DFT results

| Compound | Symmetry | Functional | Remark | Result |
|---|---|---|---|---|
| triclinic VAgP2Se6 | No. 1 | r2SCAN+rVV10 and HSE06 | signs depend on the cell's orientation | piezoelectric stress coefficient e31 -0.02 C/m²; piezoelectric stress coefficient e32 0.00 C/m²; piezoelectric stress coefficient e33 -0.03 C/m²; piezoelectric stress coefficient e34 -0.03 C/m²; piezoelectric stress coefficient e35 0.00 C/m²; piezoelectric stress coefficient e36 0.01 C/m² |
| C8H6CdClN3O3S | P21 | r2SCAN+rVV10 and r2SCAN | signs depend on the cell's orientation | piezoelectric stress coefficient e34 0.01 C/m²; piezoelectric stress coefficient e36 0.02 C/m² |
| monoclinic Al10Si2O19 | No. 6 | r2SCAN | signs depend on the cell's orientation | piezoelectric stress coefficient e31 -0.08 C/m²; piezoelectric stress coefficient e32 0.06 C/m²; piezoelectric stress coefficient e33 -0.39 C/m²; piezoelectric stress coefficient e35 0.02 C/m² |